Calculated properties

We ran r²SCAN on Sr$_{2}$LaNbN$_{4}$ (#31) and found that its elastic constant (C11) is 123 GPa, its elastic constant (C12) is 87.7 GPa, its elastic constant (C13) is 65.5 GPa, its elastic constant (C22) is 138 GPa, its elastic constant (C23) is 77.6 GPa and its elastic constant (C33) is 80.8 GPa.